DFT results

Calculations on NaCa2InBr6 (R3) with PBEsol yield a low-frequency dielectric constant of 9.0.